First-principles data

## monoclinic BeMg2Se3 (Cc)
MACE-MPA-0 (machine-learned potential) results
remark: without LO-TO splitting
maximum zone-center phonon frequency (no LO-TO splitting): 466 cm-1

## triclinic O8P2SnSrZn (P-1)
r2SCAN results
unsigned quadrupole coupling constant (QCC) of Zn: 19.0 MHz
highest Zn NQR frequency: 5.47 MHz
main component V_zz of the EFG tensor at Sn: -24.9 ×10²¹ V/m²
Sn quadrupolar asymmetry parameter η_Q: 0.15